First-principles data

Calculations on C2H9Ag2N2S3Sb (space group Pc) with r2SCAN+rVV10 yield an energy above hull (E_hull) of 50 meV atom⁻¹, a cohesive energy of 3.63 eV/atom, a ρ_calc of 3.50 g/cm3 and a DFT+SOC formation energy of -0.244 eV/atom. With r2SCAN meta-GGA, we obtain for O2 Sb1 Sr1 Te1 (space group No. 63) a bulk modulus divided by modulus of rigidity of 2.60, a P-wave velocity VP of 3.53 km/s, a transverse acoustic velocity of 1.78 km/s, a vm of 1.99 km/s, a Debye temperature of 209 K and a minimum lattice thermal conductivity of 0.49 W m⁻¹ K⁻¹. With r2SCAN+rVV10, we obtain for Br8 Np1 Pu1 Rb2 (space group No. 2) a volume of 37.9 Å³/atom. With r2SCAN+U+rVV10 shifted to the HSE06 gap, we obtain for MnZrF6·5H2O (space group No. 5) an E_onset (direct absorption, α = 1/μm) of 6.62 eV, a computed energy difference ΔE (absorption onset minus band gap) of 0.89 eV, an E_onset (direct absorption, α = 10/μm) of 8.80 eV, a direct absorption coefficient at 589 nm of 0.00 per μm and a limiting efficiency of a 0.5-micrometre-thick solar cell based on the direct absorption spectrum of 0.0 %. Calculations on geikielite (MgTiO3) (-4.5% uniaxial strain along [0001], other dimensions held) with PET-MAD-S 1.6 (machine-learned potential) yield a strain energy Es of 18.96 meV atom⁻¹ and a uniaxial stress (tension positive) of -13.69 GPa. With r2SCAN meta-GGA, we obtain for In5 Mg7 (space group No. 123) an incompressibility of 47 GPa. Calculations on Pd5 Sr1 (space group No. 216) with r2SCAN meta-GGA yield a Poisson's ratio (Voigt–Reuss–Hill average) of 0.373, a longitudinal wave speed cL in a polycrystal of 4.114 km/s, a speed of sound (shear waves, polycrystal) of 1.853 km/s and a Debye temperature from elastic constants of 237.4 K. Calculations on Mg2HgTe3 (space group I-4m2) with r2SCAN meta-GGA yield an incompressibility of 38 GPa. Calculations on KNbO3/KSbO3 on SrTiO3(001) with a dielectric-dependent hybrid + spin-orbit coupling (remark: this method failed a lab check: barrier for electrons) yield a CBO (KSbO3 − KNbO3) of -1.92 eV. With r2SCAN with HSE06 band edges, we obtain for La on Cu's site in La3CuO2S3 (space group Pnma) (in the growth that favours it most) (remark: further charges may be stable) a defect formation energy of the +2 charge state for EF at the valence band edge of 1.90 eV. With r2SCAN+rVV10, we obtain for ordered CoSe0.5S0.5 (space group No. 3) a d ln M/d ln V of 1.71 and a modulus of hydrostatic compression of 23.0 GPa. With HSE06 + spin-orbit coupling, we obtain for Al0.8125Ga0.1875N/Al0.6875Ga0.3125N on AlN(0001) (remark: this method failed a lab check: barrier for holes) a VBO (Al0.8125Ga0.1875N − Al0.6875Ga0.3125N) of -0.181 eV. Calculations on Be1 S1 Te3 Zn3 (space group No. 160) with DFT (PBEsol) yield an electron band mass of 0.24 m_0. Calculations on SrInIrO6 (space group P-31c) with r2SCAN meta-GGA yield a density of states at the Fermi level of 0.50 per eV per atom. Calculations on O5 V2 (space group No. 1) with r2SCAN+rVV10 yield an elastic modulus c45 of 4.4 GPa, an elastic modulus c46 of 0.7 GPa and an elastic modulus c56 of -5.9 GPa. With r2SCAN+DMFT at 600 K with a fixed double counting, we obtain for Co8 Fe7 Sn1 (space group No. 221) (double counting: fixed, bands: r2scan, kelvin: 600) a magnetic-ion PDOS normalized to the total DOS at the poorer DMFT gap edge (0 when the gap is absent or determined by a wide band) of 0.00 % and an average long-lived magnetic moment of the Fe atoms from DMFT of 2.47 μB.